First-principles data

Within r2SCAN shifted to the HSE06 gap, ScOsH5 in Cmcm, no. 63 is found to have a refractive index at 589 nm (along a) of 3.21, a refractive index at 589 nm (along b) of 3.21 and a refractive index at 589 nm (along c) of 3.95. Within r2SCAN+rVV10 shifted to the HSE06 gap, LiMgBrCl2 in P21/m is found to have a refractive index at 589 nm (perpendicular to the bc plane) of 1.75, a refractive index at 589 nm (along c) of 1.78 and a refractive index at 589 nm (along b) of 1.78. Rb2Zr3OF12 in R-3m, no. 166 was studied in r2SCAN shifted to the HSE06 gap, where its refractive index at 589 nm (across c) equals 1.59 and its refractive index at 589 nm (along c) equals 1.60. Within r2SCAN+U shifted to the HSE06 gap, MgZn4Co6O16 in Cm, no. 8 is found to have a refractive index at 589 nm (at 17° from c) of 2.81, a refractive index at 589 nm (at 17° from a) of 2.94 and a refractive index at 589 nm (along b) of 3.06. BaLaTcN4 in P21/m, no. 11 was studied in r2SCAN shifted to the HSE06 gap, where its refractive index at 589 nm (along b) equals 2.57, its refractive index at 589 nm (nearly perpendicular to the ab plane) equals 2.57 and its refractive index at 589 nm (at 7° from a) equals 2.71. Within r2SCAN shifted to the HSE06 gap, SrCuScS3 in P21/m, no. 11 is found to have a refractive index at 589 nm (at 30° from a) of 2.55, a refractive index at 589 nm (along b) of 2.71 and a refractive index at 589 nm (at 46° from c) of 2.85. Within r2SCAN shifted to the HSE06 gap, Li3Ce2ScSe6 in C2/m is found to have a refractive index at 589 nm (perpendicular to the ab plane) of 2.27, a refractive index at 589 nm (along a) of 2.39 and a refractive index at 589 nm (along b) of 2.39. CsNaTcO4 in I-4 was studied in r2SCAN+rVV10 shifted to the HSE06 gap, where its refractive index at 589 nm (across c) equals 1.92 and its refractive index at 589 nm (along c) equals 2.02. La2AgInSe5 in Cmc21, no. 36 was studied in r2SCAN+rVV10 shifted to the HSE06 gap, where its refractive index at 589 nm (along a) equals 3.44, its refractive index at 589 nm (along b) equals 3.44 and its refractive index at 589 nm (along c) equals 3.58. PbPtTiO6 in P-31c was studied in r2SCAN shifted to the HSE06 gap, where its refractive index at 589 nm (across c) equals 3.39 and its refractive index at 589 nm (along c) equals 3.32. C16H17NO4S2 in P-1, no. 2 was studied in r2SCAN+rVV10 shifted to the HSE06 gap, where its refractive index at 589 nm (at 54° from b) equals 1.73, its refractive index at 589 nm (at 24° from c) equals 1.88 and its refractive index at 589 nm (at 27° from a) equals 2.19. Within r2SCAN shifted to the HSE06 gap, LiAg2PS4 in I-4 is found to have a refractive index at 589 nm (across c) of 2.48 and a refractive index at 589 nm (along c) of 2.41. TlCu2O2 in Imma was studied in r2SCAN shifted to the HSE06 gap, where its refractive index at 589 nm (along a) equals 3.24, its refractive index at 589 nm (along b) equals 3.19 and its refractive index at 589 nm (along c) equals 2.70. 2H-YCuO2 in P63/mmc was studied in r2SCAN shifted to the HSE06 gap, where its refractive index at 589 nm (across c) equals 2.20 and its refractive index at 589 nm (along c) equals 2.01. Within r2SCAN+rVV10 shifted to the HSE06 gap, NaY2US6 in R3 is found to have a refractive index at 589 nm (across c) of 2.42 and a refractive index at 589 nm (along c) of 2.41. Within r2SCAN shifted to the HSE06 gap, PbBiVO5 in C2/m, no. 12 is found to have a refractive index at 589 nm (at 45° from a) of 2.31, a refractive index at 589 nm (along b) of 2.31 and a refractive index at 589 nm (at 23° from c) of 2.40. K3MnCl5 in I4/mcm, no. 140 was studied in r2SCAN+U+rVV10 shifted to the HSE06 gap, where its refractive index at 589 nm (across c) equals 1.65 and its refractive index at 589 nm (along c) equals 1.66. MnAl2TeO8 in Cmmm, no. 65 was studied in r2SCAN+U shifted to the HSE06 gap, where its refractive index at 589 nm (along a) equals 2.24, its refractive index at 589 nm (along b) equals 2.03 and its refractive index at 589 nm (along c) equals 2.21. Within r2SCAN+rVV10 shifted to the HSE06 gap, RbTbIn2I6 in R3, no. 146 is found to have a refractive index at 589 nm (across c) of 2.29 and a refractive index at 589 nm (along c) of 2.21. C6H4Br2O in P21/c, no. 14 was studied in r2SCAN+rVV10 shifted to the HSE06 gap, where its refractive index at 589 nm (along b) equals 1.75, its refractive index at 589 nm (at 24° from c) equals 1.93 and its refractive index at 589 nm (at 22° from a) equals 2.00. FrTiSe2 in C2/c, no. 15 was studied in r2SCAN+rVV10 shifted to the HSE06 gap, where its refractive index at 589 nm (along b) equals 2.12, its refractive index at 589 nm (perpendicular to the bc plane) equals 2.18 and its refractive index at 589 nm (along c) equals 2.69. Within r2SCAN+rVV10 shifted to the HSE06 gap, FrFe2S3 in Cmcm is found to have a refractive index at 589 nm (along a) of 2.82, a refractive index at 589 nm (along b) of 2.31 and a refractive index at 589 nm (along c) of 2.93. Within r2SCAN shifted to the HSE06 gap with spin–orbit coupling, Na2BiNpO6 in P21/c, no. 14 is found to have a refractive index at 589 nm (at 62° from c) of 2.59, a refractive index at 589 nm (along b) of 2.61 and a refractive index at 589 nm (at 27° from a) of 2.71. Within r2SCAN+rVV10 shifted to the HSE06 gap, Ca2CdBiSb in Cmc21, no. 36 is found to have a refractive index at 589 nm (along a) of 4.54, a refractive index at 589 nm (along b) of 4.68 and a refractive index at 589 nm (along c) of 4.23.